Task: estimate the r2SCAN result for MgSe₂Zn (Pmn2₁).
Answer: NLO coefficient d_powder 8.54 pm/V, largest nonlinear optical coefficient d with fundamental and second harmonic polarised in the same direction 12.5 pm/V and Miller coefficient 0.116 pm/V

Q: What does r2SCAN give for Bi₅Nb₃O₁₅ (Pnc2)?
A: The NLO coefficient d_powder is 5.16 pm/V, the largest nonlinear optical coefficient d with fundamental and second harmonic polarised in the same direction is 9.72 pm/V and the Miller coefficient is 0.053 pm/V.

Q: What does r2SCAN give for Zn3WN4 (I-42m)?
A: The NLO coefficient d_powder is 18.9 pm/V, the largest nonlinear optical coefficient d with fundamental and second harmonic polarised in the same direction is 25.8 pm/V and the Miller coefficient is 0.116 pm/V.

Q: What does r2SCAN give for AuPS2 (Pm)?
A: The NLO coefficient d_powder is 16.4 pm/V, the largest nonlinear optical coefficient d with fundamental and second harmonic polarised in the same direction is 21.8 pm/V and the Miller coefficient is 0.070 pm/V.

Q: What does r2SCAN give for Ag₂AlBS₄ (I4̄)?
A: The NLO coefficient d_powder is 6.25 pm/V, the largest nonlinear optical coefficient d with fundamental and second harmonic polarised in the same direction is 8.54 pm/V and the Miller coefficient is 0.048 pm/V.

Task: estimate the r2SCAN result for TaSb3O8 (Pc).
Answer: NLO coefficient d_powder 2.19 pm/V, largest nonlinear optical coefficient d with fundamental and second harmonic polarised in the same direction 3.35 pm/V and Miller coefficient 0.034 pm/V

Task: estimate the r2SCAN result for BaGa4Se7 (Pc).
Answer: NLO coefficient d_powder 16.6 pm/V, largest nonlinear optical coefficient d with fundamental and second harmonic polarised in the same direction 27.4 pm/V and Miller coefficient 0.108 pm/V

Q: What does r2SCAN give for B₂₁H₁₈K (C2)?
A: The NLO coefficient d_powder is 0.14 pm/V, the largest nonlinear optical coefficient d with fundamental and second harmonic polarised in the same direction is 0.20 pm/V and the Miller coefficient is 0.018 pm/V.

Q: What does r2SCAN give for trigonal Se (P3121)?
A: The NLO coefficient d_powder is 129 pm/V, the largest nonlinear optical coefficient d with fundamental and second harmonic polarised in the same direction is 187 pm/V and the Miller coefficient is 0.142 pm/V.

Task: estimate the r2SCAN result for LaTiNbO6 (C2).
Answer: NLO coefficient d_powder 0.97 pm/V, largest nonlinear optical coefficient d with fundamental and second harmonic polarised in the same direction 1.68 pm/V and Miller coefficient 0.018 pm/V

Task: estimate the r2SCAN result for Ag₄CdGe₂S₇ (Cc).
Answer: NLO coefficient d_powder 21.9 pm/V, largest nonlinear optical coefficient d with fundamental and second harmonic polarised in the same direction 48.7 pm/V and Miller coefficient 0.123 pm/V

Q: What does r2SCAN give for hexagonal lithium tetrahydridoborate (P6₃mc)?
A: The NLO coefficient d_powder is 0.10 pm/V, the largest nonlinear optical coefficient d with fundamental and second harmonic polarised in the same direction is 0.11 pm/V and the Miller coefficient is 0.039 pm/V.

Task: estimate the r2SCAN result for BBrO₃Pb₂ (P321).
Answer: NLO coefficient d_powder 3.20 pm/V, largest nonlinear optical coefficient d with fundamental and second harmonic polarised in the same direction 4.64 pm/V and Miller coefficient 0.119 pm/V

Task: estimate the r2SCAN result for As₂CO₅ (P1).
Answer: NLO coefficient d_powder 2.63 pm/V, largest nonlinear optical coefficient d with fundamental and second harmonic polarised in the same direction 5.38 pm/V and Miller coefficient 0.221 pm/V

Q: What does r2SCAN give for FNa₅Nd₄O₁₆Si₄ (I4̄)?
A: The NLO coefficient d_powder is 0.25 pm/V, the largest nonlinear optical coefficient d with fundamental and second harmonic polarised in the same direction is 0.34 pm/V and the Miller coefficient is 0.031 pm/V.

Q: What does r2SCAN give for AgZn3GaS5 (P1)?
A: The NLO coefficient d_powder is 6.89 pm/V, the largest nonlinear optical coefficient d with fundamental and second harmonic polarised in the same direction is 14.5 pm/V and the Miller coefficient is 0.067 pm/V.

Task: estimate the r2SCAN result for SnB5O7F3 (Cmc21).
Answer: NLO coefficient d_powder 1.45 pm/V, largest nonlinear optical coefficient d with fundamental and second harmonic polarised in the same direction 2.47 pm/V and Miller coefficient 0.271 pm/V

Task: estimate the r2SCAN result for AgInSTe (I2₁2₁2₁).
Answer: NLO coefficient d_powder 36.8 pm/V, largest nonlinear optical coefficient d with fundamental and second harmonic polarised in the same direction 50.3 pm/V and Miller coefficient 0.101 pm/V

Q: What does r2SCAN give for NaAl(CO₃)(OH)₂ (sodium aluminum hydroxycarbonate) (Imma)?
A: The NLO coefficient d_powder is 0.00 pm/V and the largest nonlinear optical coefficient d with fundamental and second harmonic polarised in the same direction is 0.00 pm/V.